Computed values

compound, space group, theory, O2 release energy [eV per molecule], mass loss as O2 in the first decomposition step [%]
Ba3(AsO4)2, R-3m, HSE, 5.49, 4.6